Simulation summary

| Crystal | Symmetry | System | Method | Result |
|---|---|---|---|---|
| HfLi3S8Y3 | R-3m, #166 | - | r²SCAN | mean phonon frequency ⟨ω⟩ for Li atoms 198 cm^-1; mean phonon frequency ⟨ω⟩ for Y atoms 149 cm^-1; mean phonon frequency ⟨ω⟩ for Hf atoms 108 cm^-1; mean phonon frequency ⟨ω⟩ for S atoms 234 cm^-1 |
| Rb2CuCr4O14·2H2O | P-1, #2 | - | r²SCAN | density-of-states mass of conduction electrons 10 m0; effective density of states in the conduction band at room temperature 8.4e+20 cm⁻³; separation between the lowest conduction band and the next one of the same spin 0.59 eV; opposite-spin CB edge relative to the overall CB minimum 0.58 eV; hole DOS mass m_dh 17 m0; effective density of states for holes at room temperature 1.7e+21 cm⁻³ |
| NiPdV2O8 | P-3m1 | at 300 K | r²SCAN+U | percentage ratio of third-order to harmonic forces under classical thermal sampling 15; percent of heat-carrying phonon scattering due to four-phonon processes 5; 100 × κ_C/(κ_P + κ_C) 4 |
| Ge7PbSn4 | P3m1, #156 | - | PET-OMat-S (machine-learned potential) | G_H 24.78 GPa; Young's modulus (Voigt–Reuss–Hill average) 62.43 GPa; c11 76.30 GPa; c12 28.46 GPa; c13 21.96 GPa; c33 93.04 GPa |